Q: What does r2SCAN+rVV10 shifted to the HSE06 gap give for Na2TlIrCl8 (space group P2/m)?
A: The calculated excess of the optical onset over the energy gap is 0.15 eV, the direct optical absorption onset E_onset at 10 μm⁻¹ is 2.69 eV, the absorption coefficient at 589 nm from direct transitions is 3.4 per μm and the theoretical maximum power conversion efficiency of a 0.5 μm thick solar cell from direct absorption is 21.6 %.

Q: What does r2SCAN meta-GGA give for cubic yttria (space group Ia-3, cubic)?
A: The electron effective mass mn* (density of states) is 0.56 mₑ, the conduction-band effective DOS at room temperature is 1.1e+19 per cm³, the energy offset of the second conduction band from the first is 0.47 eV, the hole eff. mass is 4.6 mₑ, the mh* (DOS) is 13 mₑ and the effective density of states at the valence band edge at room temperature is 1.1e+21 per cm³.

Task: estimate the r2SCAN meta-GGA result for EuAg4In8 (space group I4/mmm).
Answer: real relative permittivity (n² − k²) at 633 nm -23 and imaginary part of the dielectric function at 633 nm 25

Q: What does MACE-MPA-0 (machine-learned potential) give for PdPtSi2 (space group P4mm, tetragonal)?
A: The ΔHf is -0.55 eV per atom.

Task: estimate the r2SCAN meta-GGA result for Mg3NiRh2Sn3 (space group P-62m, hexagonal).
Answer: number of electrons in occupied 5p states per Sn atom 3.1 and centroid of the occupied Sn 5p PDOS (EF = 0) -3.47 eV

Q: What does r2SCAN+rVV10 give for La3Sb2Se (space group P-3m1, trigonal)?
A: The ρλ figure of merit along the worst transport axis is 44.2 ×10⁻¹⁶ Ω m².

Q: What does r2SCAN meta-GGA give for the 151Eu Mössbauer spectrum of LiEuP4O12 (space group C2/c)?
A: The Eu isomer shift relative to EuF3 is 1.4 mm/s.

Task: estimate the r2SCAN+rVV10 with HSE06 band edges result for the point defect Cl_{O} in palladium selenite (space group C2/m, monoclinic) (site 4i at 0.11 0 0.87) (remark: further charges may be stable).
Answer: 0–0 transition energy for hole capture starting from charge state 0 1.19 eV, lattice relaxation energy for hole capture by the 0 charge state 0.29 eV, average phonon energy for hole capture in charge state 0 45 meV, lower bound on the HR factor for hole capture at charge 0 6.5, classical hole capture barrier (q = 0) 0.70 eV and free-to-bound emission peak (radiative hole capture, initial q = 0) 0.90 eV